DFT results

Sr2CuF6 in Cmce, No. 64; r²SCAN+U (remark: the magnetic order is undecided); magnetic moment: 1.00 μB per formula unit
Y3Zr2In3 in P6_3/mcm, No. 193; r2SCAN; magnetic moment: 0.00 μB per formula unit
SrCa8P in P-3m1; PBEsol; magnetic moment: 0.00 μB per formula unit
ErSc3O6 in I2_12_12_1, No. 24; r2SCAN (remark: 4f moments left out); magnetic moment: 0.00 μB per formula unit
TbBi2O4Cl in P4/mmm, No. 123; HSE06 (remark: 4f moments left out); magnetic moment: 0.00 μB per formula unit
Pt7In in Fm-3m; r2SCAN; magnetic moment: 0.00 μB per formula unit
MnZnO3 in R32; LDA; magnetic moment: 0.00 μB per formula unit
Ca3Cu2Sn2P4 in P-3m1, No. 164; r²SCAN+rVV10; magnetic moment: 0.00 μB per formula unit
As3Se2 in R-3m, No. 166; r²SCAN+D4; magnetic moment: 0.00 μB per formula unit
VPtGa in P-62m; HSE06 (remark: another spin order may be lower); magnetic moment: 2.14 μB per formula unit
NaCa2OsO6 in P2_1/c, No. 14; r²SCANh (remark: the magnetic order is undecided); magnetic moment: 1.0 μB per formula unit
TlCu2TaTe4 in C2; r²SCAN+rVV10; magnetic moment: 0.00 μB per formula unit
La2GaAlO6 in P2_1/c, No. 14; HSE06; magnetic moment: 0.00 μB per formula unit
YMn3Ga4O12 in Im-3, No. 204; r2SCAN (remark: not the ground state); magnetic moment: 12.0 μB per formula unit
skutterudite LaOs4Sb12; r2SCAN; magnetic moment: 0.00 μB per formula unit
AmMgH4 in Cmc2_1, No. 36; r2SCAN; magnetic moment: 7.00 μB per formula unit
Cs3Mg2F7 in I4/mmm, No. 139; r2SCAN; magnetic moment: 0.00 μB per formula unit
tongbaite (trichromium dicarbide); BLYP; magnetic moment: 0.00 μB per formula unit
YMo2N5 in C2/c, No. 15; r²SCAN+rVV10; magnetic moment: 0.00 μB per formula unit
InBi2Te in P4/mmm, No. 123; r²SCAN+rVV10; magnetic moment: 0.00 μB per formula unit
Cs8LaSm7Ge8Se32 in P1, No. 1; HSEsol (remark: 4f moments left out); magnetic moment: 0.00 μB per formula unit
CoPd in Pm-3m, No. 221; PBEsol (remark: other calculations of this phase find no net moment); magnetic moment: 2.26 μB per formula unit
BaCrS2O8 in R-3; r2SCAN (remark: another spin order may be lower); magnetic moment: 4.00 μB per formula unit
Sr3Ga2P4 in Pnnm, No. 58; r2SCAN; magnetic moment: 0.00 μB per formula unit